Crystal	Symmetry	Theory	Remark	Result
Cd2SnS3	Immm, no. 71	DFT-HSE06	-	conventional cell volume (Z = 2) 260.7 Å³; volume per atom 21.73 Å³
RbSO4F	P-1, no. 2	DFT-PBEsol	-	unit-cell volume 219.2 Å³; number of formula units Z 2
ZnBN	P-3m1, no. 164	r²SCAN+rVV10	-	unit-cell volume (Z = 4) 130.8 Å³
Ca6N3I2F	P-3m1, no. 164	DFT-r2SCAN	-	unit cell volume 241.7 Å³; number of atoms in the cell 12
TlFeBr4	Pnna	r²SCAN+rVV10	-	volume of the conventional unit cell (24 atoms) 778.3 Å³
Mg6Pd4ZnCdSi4	Cm, no. 8	DFT-r2SCAN	-	volume of the unit cell 539.3 Å³; number of atoms in the cell 32
MoCoGe	Pnma, no. 62	DFT-PBEsol	-	cell volume V (Z = 4) 156.9 Å³
Ag5SiS4	Pmmn, no. 59	DFT-r2SCAN	-	unit cell volume 433.8 Å³; number of formula units Z 2
Zr3Ti4N7	Immm, no. 71	PET-OMat-S (machine-learned potential)	-	cell volume V (Z = 2) 301.8 Å³
ScMnNi	Imma, no. 74	DFT-r2SCAN	-	unit cell volume (Z = 4) 180.1 Å³
MgZnGeSe4	I-4, no. 82	PBEsol+D3(BJ)	-	cell volume (Z = 2) 324.8 Å³
Mg2GeO4	Cmc21	DFT-r2SCAN	-	unit cell volume 261.8 Å³; number of atoms in the cell 28; volume per atom 9.351 Å³
Rb2CO3	P21/c, no. 14	DFT-r2SCAN	-	cell volume (Z = 4) 431.5 Å³; volume per atom 17.98 Å³
SrAl2O(BO3)2	P312, no. 149	DFT-r2SCAN	-	unit cell volume 167.4 Å³; number of formula units Z 1; volume per atom 13.95 Å³
In3GaTeSe3	Cm	PET-OMAD-S+D3(BJ) (machine-learned potential)	-	unit cell volume 437.9 Å³; number of formula units Z 2
LaNbAl4	F-43m	DFT-PBEsol	-	unit cell volume 450.4 Å³; number of atoms in the cell 24
Cs2Sb	Pnma	optB86b-vdW	-	unit-cell volume 1119 Å³; number of atoms in the cell 24
Cr3PtN	P-4m2, no. 115	DFT-PBEsol	-	cell volume 55.30 Å³; number of formula units Z 1
BaSrAl4Ge4	Cmmm, no. 65	PET-OMat-S (machine-learned potential)	doubtful: it relaxed to a cell whose proportions differ from the given one's by over 8%	conventional cell volume 466.6 Å³; number of atoms in the cell 20
GaOF	Pmn21, no. 31	DFT-HSE06	-	conventional cell volume 63.24 Å³; number of formula units Z 2
In	R-3m	DFT-r2SCAN	-	volume of the conventional unit cell (hexagonal axes) 80.78 Å³; number of atoms in the cell 3; volume per atom 26.93 Å³
LaYCu2Ge2	P-3m1, no. 164	DFT-r2SCAN	-	unit cell volume 123.0 Å³; number of formula units Z 1
In3AlSb4	C2/m, no. 12	DFT-PBEsol	-	cell volume 421.3 Å³; number of formula units Z 2
Sc3Te	Cmcm	DFT-r2SCAN	-	cell volume V (16 atoms) 379.8 Å³; volume per atom 23.74 Å³